Computed values

Bi₂MnBaO₈ (space group C2/m, monoclinic) / MACE-MPA-0 (machine-learned potential) / unit cell volume 410.1 Å³ / number of atoms in the cell 24
BaPd4Au8 (space group I4/mmm) / r²SCAN / unit cell volume 486.7 Å³ / number of atoms in the cell 26
fluorite-type PbO₂ / PET-OMAD-S (machine-learned potential) / unit cell volume 152.3 Å³ / number of atoms in the cell 12
Zn₃CaO₄ (space group P3m1, trigonal) / PBEsol / unit cell volume (16 atoms) 209.3 Å³ / volume per atom 13.08 Å³
Bi₂TiZr₂Mg (space group Immm, orthorhombic) / PET-MAD-S 1.6 (machine-learned potential) / unit cell volume (Z = 2) 273.0 Å³
InAuCu (space group Imma, orthorhombic) / PET-OMat-S (machine-learned potential) / unit cell volume (12 atoms) 236.4 Å³
ordered Sn₀.₄Si₀.₆ (space group C2/m, monoclinic) / PBEsol / unit cell volume (20 atoms) 501.4 Å³ / volume per atom 25.07 Å³
HgPbS₂ (space group P6̄m2, hexagonal) / rev-vdW-DF2 / unit cell volume (Z = 2) 260.3 Å³